First-principles data

* MgCd2SSe2 (Imm2): DFT-HSE06 cell volume V (12 atoms) 321.5 Å³
* Zn2GePbAs4 (Fmm2): DFT-PBEsol cell volume V (32 atoms) 775.5 Å³, volume per atom 24.23 Å³
* La6GeBi2Te3 (C2/m): r2SCAN+rVV10 cell volume V 822.0 Å³, number of atoms in the cell 24, volume per atom 34.25 Å³
* Ni5Au (P4/mmm): EAM (force field) cell volume V (Z = 1) 71.88 Å³, volume per atom 11.98 Å³
* Zn5S4Te (I-4m2): PET-OMAD-S (machine-learned potential) cell volume V 416.3 Å³, number of formula units Z 2, volume per atom 20.82 Å³
* Pb3As2O8 (C2): PET-OMAD-S (machine-learned potential) cell volume V 398.7 Å³, number of formula units Z 2
* B2 HfIr (Pm-3m): SevenNet-0 (machine-learned potential) cell volume V (Z = 1) 35.45 Å³, volume per atom 17.72 Å³
* Ti6RuRh (I4/mmm): PET-OMat-S (machine-learned potential) cell volume V (Z = 2) 254.3 Å³
* Pb3Ge7C2 (Cm): DFT-PBE cell volume V (Z = 2) 568.2 Å³
* CaPdSi3 (Cmmm): DFT-HSE06 cell volume V (Z = 4) 364.5 Å³
* Ba2Pt3HgSn4 (P-4m2): DFT-PBEsol cell volume V 245.0 Å³, number of formula units Z 1, volume per atom 24.50 Å³
* delafossite copper(I) ferrite (R-3m): r2SCAN+U cell volume V (hexagonal axes, Z = 3) 137.0 Å³
* ZrN (zirconium(III) nitride) (P6_3/mmc): DFT-PBEsol cell volume V (Z = 2) 47.22 Å³
* Mo7Pt (P4/mmm): DFT-PBEsol cell volume V 123.0 Å³, number of atoms in the cell 8
* ZrPd (Cmcm): optB86b-vdW cell volume V (8 atoms) 150.6 Å³
* Ba3Ga4O9 (P-1): DFT-HSE06 cell volume V 537.9 Å³, number of formula units Z 2, volume per atom 16.81 Å³
* Li2PBiO6 (R3): DFT-PBEsol cell volume V (hexagonal axes) 307.4 Å³, number of atoms in the cell 30, volume per atom 10.25 Å³
* Si2GeC (P6_3mc): DFT-r2SCAN cell volume V 121.9 Å³, number of formula units Z 2
* Mn2InTiTe5 (P4/mmm): r2SCAN+rVV10 cell volume V (Z = 1) 249.0 Å³
* α-nickel(II) molybdate: DFT-r2SCAN cell volume V 582.6 Å³, number of atoms in the cell 48
* cristobalite-type aluminium orthophosphate (I-4): DFT-HSE06 cell volume V 191.8 Å³, number of atoms in the cell 12
* Pd2AlSi2 (P-3m1): DFT-PBEsol cell volume V 76.69 Å³, number of formula units Z 1
* CdSiAs2 (P-4m2): DFT-r2SCAN cell volume V 96.30 Å³, number of formula units Z 1
* YIF8 (I-4m2): r2SCAN+rVV10 cell volume V 260.6 Å³, number of formula units Z 2
* PtCu3 (Pm-3m): DFT-PBE cell volume V 51.80 Å³, number of atoms in the cell 4, volume per atom 12.95 Å³
* AgGaAl6 (P-6m2): DFT-r2SCAN cell volume V (8 atoms) 129.9 Å³
* Ba3VO5 (I4/mcm): r2SCAN+U cell volume V 628.2 Å³, number of formula units Z 4, volume per atom 17.45 Å³
* Sc4LiAg3Se8 (I-4): DFT-r2SCAN cell volume V (Z = 2) 695.7 Å³
* Li2SnGeS4 (Fmm2): r2SCAN+rVV10 cell volume V (32 atoms) 653.4 Å³
* ScRuB2 (Pnma): DFT-r2SCAN cell volume V 179.0 Å³, number of formula units Z 4
* Cr9GaGeSi (Pmm2): DFT-PBE cell volume V 284.9 Å³, number of atoms in the cell 24
* MgLi2SiS4 (Aem2): PET-OMat-S (machine-learned potential) cell volume V (Z = 4) 672.6 Å³